{"formula": "LiBe2AlS4", "sg": "I-4", "xc": "r2SCAN meta-GGA", "formation energy [eV per atom]": -1.30}
{"formula": "ZrTe", "sg": "P4/nmm", "xc": "r2SCAN+D3(BJ)", "minimum optical phonon frequency ω_min at the Γ point (imaginary modes negative) [cm-1]": 61.29}
{"formula": "Zn(NO3)2", "sg": "R-3", "xc": "HSE06 hybrid DFT", "computed electronic band gap [eV]": 5.34}
{"formula": "ZrIr", "sg": "Cmcm", "xc": "r2SCAN meta-GGA", "interband part of Im ε(ω) at a photon energy of 0.5 eV": 61, "interband part of Im ε(ω) at a photon energy of 0.75 eV": 51, "interband part of Im ε(ω) at a photon energy of 1 eV": 32, "interband part of Im ε(ω) at a photon energy of 1.25 eV": 18, "interband part of Im ε(ω) at a photon energy of 1.5 eV": 22, "interband part of Im ε(ω) at a photon energy of 2 eV": 25}